First-principles data

Compound & Symmetry & Method & Result \\
\hline
Y2Rh4Ge3 & Cmce & DFT-r2SCAN & principal component of the electric field gradient at the yttrium site 2.51 ×10²¹ V/m²; yttrium electric field gradient (EFG) asymmetry parameter 0.89 \\
PmRhTeO6 & P-31c & DFT-r2SCAN & principal component of the electric field gradient at the rhodium site -1.47 ×10²¹ V/m²; rhodium electric field gradient (EFG) asymmetry parameter 0.00; principal component of the electric field gradient at the tellurium site 5.11 ×10²¹ V/m²; tellurium electric field gradient (EFG) asymmetry parameter 0.00; principal component of the electric field gradient at the oxygen site -10.7 ×10²¹ V/m²; oxygen electric field gradient (EFG) asymmetry parameter 0.76 \\